Computed values

tetragonal ScInAl2N4 (space group I-4) | revTPSS | theoretical energy band gap: 2.49 eV